We ran r²SCAN on Mo2WNi3AlGe2 in Pm and found that its unit cell volume (Z = 1) is 120.3 Å³ and its volume per atom is 13.37 Å³.